First-principles data

crystal  method  remark  result
amorphous Si50B41Zr9 oxide  r²SCAN+rVV10  a learned potential made the glass  harmonic lattice specific heat C_V at 500 K 0.957 J/(g K); harmonic lattice specific heat C_V at 600 K 1.03 J/(g K)
a-(Ge0.61Ti0.39)O2  r²SCAN+rVV10  a learned potential made the glass  harmonic lattice specific heat C_V at 100 K 0.231 J/(g K); harmonic lattice specific heat C_V at 150 K 0.344 J/(g K); harmonic lattice specific heat C_V at 200 K 0.433 J/(g K); harmonic lattice specific heat C_V at 250 K 0.503 J/(g K); harmonic lattice specific heat C_V at 300 K 0.558 J/(g K); harmonic lattice specific heat C_V at 400 K 0.633 J/(g K)